{"formula": "rhombohedral In₆TeO₁₂", "sg": "R3̄", "case": "Te(In)", "xc": "r²SCAN with HSE06 band edges", "remark": "further charges may be stable", "E_ZPL (hole capture, initial charge +1) [eV]": 1.77, "reorganisation energy λ for hole capture by a centre of charge +1 [eV]": 0.81, "mean phonon energy of the q → q + 1 hole-capture transition with q = +1 [meV]": 60, "lower bound on the HR factor for hole capture at charge +1": 13.4, "classical activation barrier to radiationless hole capture at a centre of charge +1 [eV]": 0.29, "emission peak energy for radiative hole capture in charge state +1 [eV]": 0.96}
{"formula": "delafossite CuAlO2", "sg": "R-3m", "case": "C on O's site", "xc": "r²SCAN with HSE06 band edges", "E_ZPL (hole capture, initial charge -1) [eV]": 1.85, "reorganisation energy λ for hole capture by a centre of charge -1 [eV]": 0.56, "mean phonon energy of the q → q + 1 hole-capture transition with q = -1 [meV]": 67, "lower bound on the HR factor for hole capture at charge -1": 8.4, "classical activation barrier to radiationless hole capture at a centre of charge -1 [eV]": 0.74, "emission peak energy for radiative hole capture in charge state -1 [eV]": 1.29}